formula, symmetry, functional, remark, result, experiment
Bi4Mn3ScO12, C2, r²SCAN, the magnetic order is undecided, maximum magnetic moment on an individual atom 3.29 Bohr magnetons; volume magnetization μ0M 0.55 T; ferromagnetic stabilization energy relative to the lowest competing magnetic order 0.0 meV per magnetic atom, -
NiVO4, C2/c, r²SCAN+U, the magnetic order is undecided, maximum magnetic moment on an individual atom 1.07 Bohr magnetons; volume magnetization μ0M 0.17 T; ferromagnetic stabilization energy relative to the lowest competing magnetic order 1 meV per magnetic atom, -
MnFeF5, C2/c, r²SCAN+U, -, maximum magnetic moment on an individual atom 4.13 Bohr magnetons; ferromagnetic stabilization energy relative to the lowest competing magnetic order -83 meV per magnetic atom, -
MnScO3, P6_3cm, r²SCAN, -, maximum magnetic moment on an individual atom 3.13 Bohr magnetons; volume magnetization μ0M 0.29 T, "ordered moment = 4 μB (hexagonal, for Mn, 4.2 K, approximate)"